* Nb5Ni4As4 in I4/m: PBE cell volume V 384.8 Å³, number of formula units Z 2
* MnCa4Se5 in #82: r2SCAN+rVV10 volume of the unit cell (20 atoms) 651.2 Å³
* ordered Sc2Si0.5Ge0.5Te in #10: AM05 cell volume V 179.8 Å³, number of atoms in the cell 8
* Sc2Si3S in Cmcm: r2SCAN cell volume V (Z = 4) 413.3 Å³
* Ta2TiC3 in #12: TM volume of the conventional unit cell 128.7 Å³, number of formula units Z 2
* Pb2Cs2BrCl5 in #8: r2SCAN+SOC unit cell volume 699.8 Å³, number of formula units Z 2
* AlRbGe2O6 in #12: r2SCAN+rVV10 unit-cell volume (Z = 2) 282.0 Å³, volume per atom 14.10 Å³
* LiVO2 in I41/amd: MACE-MPA-0 (machine-learned potential) unit cell volume 308.1 Å³, number of atoms in the cell 32, volume per atom 9.630 Å³
* W2VSi6 in #69: SevenNet-0 (machine-learned potential) unit cell volume 483.0 Å³, number of formula units Z 4
* HfFeF6 in #166: r2SCAN unit cell volume (hexagonal axes, 24 atoms) 399.3 Å³
* Rb2GeH5F in #107: r2SCAN conventional cell volume (Z = 2) 283.2 Å³
* Sn2Pd in #225: PBEsol unit-cell volume 267.7 Å³, number of atoms in the cell 12, volume per atom 22.30 Å³
* WSi2 in #225: PET-OMAD-S (machine-learned potential) volume of the unit cell 197.9 Å³, number of formula units Z 4, volume per atom 16.49 Å³
* BiSnSrBaO6 in #216: r2SCAN-L volume of the unit cell (Z = 4) 610.4 Å³
* SrO2H2 in #62: BEEF-vdW cell volume V (Z = 4) 254.8 Å³
* Hf3SiN in #63: PET-MAD-S 1.6 (machine-learned potential) volume of the conventional unit cell (20 atoms) 315.4 Å³
* PdCs8I6 in #139: r2SCAN+rVV10 cell volume (60 atoms) 2933 Å³
* Hg2MgO3 in #36: r2SCANh unit cell volume 366.2 Å³, number of atoms in the cell 24
* UCuSr2O6 in #12: r2SCAN unit-cell volume 281.4 Å³, number of atoms in the cell 20
* InGeBi in #8: HSE06 unit cell volume (Z = 4) 316.0 Å³
* HgCd2SeTe2 in #44: PET-OMAD-S (machine-learned potential) cell volume V (12 atoms) 387.8 Å³
* NiRuSc2 in #225: HSE06 unit-cell volume 255.2 Å³, number of atoms in the cell 16
* ordered Mg0.25Hg0.25Zn0.5S in #156: PBEsol cell volume V (8 atoms) 172.2 Å³, volume per atom 21.52 Å³
* ordered Si0.25Ge0.75 in #156: PBEsol volume of the unit cell (12 atoms) 263.8 Å³, volume per atom 21.99 Å³
* Ba4SeS5 in Cm: PET-OMAD-S (machine-learned potential) cell volume V 578.1 Å³, number of formula units Z 2
* Ir2InGa in P4/mmm: r2SCAN unit cell volume 61.20 Å³, number of atoms in the cell 4, volume per atom 15.30 Å³
* Au5Al in P-62m: PBEsol unit cell volume 99.75 Å³, number of formula units Z 1, volume per atom 16.63 Å³
* Pb2AcNaSe3S in #71: PBEsol unit cell volume (Z = 2) 448.3 Å³
* Zn3VNb2Ti6 in #65: PBEsol unit cell volume (24 atoms) 374.1 Å³, volume per atom 15.59 Å³
* BiCa2 in #139: PET-MAD-S 1.6 (machine-learned potential) volume of the unit cell 394.5 Å³, number of atoms in the cell 12
* CaNpIr3In in P-3m1: r2SCAN unit cell volume (Z = 2) 231.1 Å³, volume per atom 19.26 Å³
* HfCdF6 in #225: HSE06 unit cell volume (32 atoms) 607.4 Å³